With r2SCAN meta-GGA, we obtain for InKSb$_{3}$P (Pnma, No. 62) a conventional cell volume (24 atoms) of 790.8 Å³.
Calculations on GeSi4 (I-4m2) with DFT-LDA yield a conventional cell volume of 406.3 Å³ and a number of formula units Z of 4.
With DFT-LDA, we obtain for CdPSe3 (R-3) a conventional cell volume (hexagonal axes, Z = 6) of 691.1 Å³.
Calculations on TlCrP2Se7 (C2) with r2SCAN+rVV10 yield a conventional cell volume (Z = 2) of 583.7 Å³ and a volume per atom of 26.53 Å³.
With r2SCAN meta-GGA, we obtain for Lu$_{4}$Si$_{3}$GeO$_{14}$ (R$\bar{3}$m, No. 166) a conventional cell volume (hexagonal axes) of 664.5 Å³ and a number of formula units Z of 3.
Calculations on ZrHf$_{3}$O$_{8}$ (Pmmm, No. 47) with PET-OMat-S (machine-learned potential) yield a conventional cell volume of 131.3 Å³ and a number of formula units Z of 1.
With r2SCAN meta-GGA, we obtain for KBa4Bi3O (I4/mcm) a conventional cell volume (Z = 4) of 1383 Å³ and a volume per atom of 38.41 Å³.
Calculations on Sc$_{4}$LuN$_{5}$ (I4/m, No. 87) with r2SCAN meta-GGA yield a conventional cell volume of 235.4 Å³ and a number of atoms in the cell of 20.
With PET-MAD-S 1.6 (machine-learned potential), we obtain for PtCu$_{2}$Ag (Ama2, No. 40) a conventional cell volume (16 atoms) of 225.9 Å³ and a volume per atom of 14.12 Å³.
With DFT (PBE), we obtain for Y$_{2}$GeSiO$_{7}$ (Cm, No. 8) a conventional cell volume of 306.3 Å³, a number of formula units Z of 2 and a volume per atom of 13.92 Å³.
Calculations on ordered In$_{0.2}$Al$_{0.8}$Sb (Imm2, No. 44) with PET-OMat-S (machine-learned potential) yield a conventional cell volume of 627.3 Å³ and a number of atoms in the cell of 20.
Calculations on Ge$_{3}$C (R3m, No. 160) with SCAN+rVV10 yield a conventional cell volume (hexagonal axes, Z = 3) of 204.5 Å³ and a volume per atom of 17.04 Å³.
Calculations on Zr$_{4}$Si$_{7}$Ge (Cm, No. 8) with PET-MAD-S 1.6 (machine-learned potential) yield a conventional cell volume of 407.0 Å³, a number of formula units Z of 2 and a volume per atom of 16.96 Å³.
Calculations on TiAg$_{2}$K$_{2}$Se$_{4}$ (C222, No. 21) with SevenNet-l3i5+D3(BJ) (machine-learned potential) yield a conventional cell volume of 476.7 Å³, a number of atoms in the cell of 18 and a volume per atom of 26.48 Å³.
Calculations on Ni$_{5}$Pt$_{3}$CoFe$_{3}$ (Pmm2, No. 25) with EAM (force field) yield a conventional cell volume of 139.9 Å³ and a number of atoms in the cell of 12.
With DFT-LDA, we obtain for Ge2Sb2S5 (Cm) a conventional cell volume of 399.9 Å³ and a number of atoms in the cell of 18.
Calculations on HfNi6Ge (P-6m2) with AM05 yield a conventional cell volume of 93.62 Å³ and a number of atoms in the cell of 8.
With r2SCAN+rVV10, we obtain for SO (C2221) a conventional cell volume (Z = 8) of 263.7 Å³.
With r2SCAN meta-GGA, we obtain for HgCd$_{2}$MgS$_{4}$ (Pm, No. 6) a conventional cell volume (8 atoms) of 198.7 Å³.
Calculations on rhodochrosite (MnCO₃) (R3̄c, #167) with DFT (PBEsol) yield a conventional cell volume (hexagonal axes) of 298.5 Å³ and a number of atoms in the cell of 30.
With rev-vdW-DF2, we obtain for PdGeSe$_{3}$ (C2/m, No. 12) a conventional cell volume (Z = 4) of 489.9 Å³.
Calculations on Hg$_{2}$Cd$_{2}$MgO$_{5}$ (C2/m, No. 12) with optPBE-vdW yield a conventional cell volume (20 atoms) of 273.3 Å³.
With MACE-MPA-0 (machine-learned potential), we obtain for TiZrSrBaO$_{6}$ (P4$_{2}$/m, No. 84) a conventional cell volume of 276.6 Å³ and a number of formula units Z of 2.
With HSE06 hybrid DFT, we obtain for CoRhBaP$_{2}$ (I$\bar{4}$m2, No. 119) a conventional cell volume (10 atoms) of 183.4 Å³.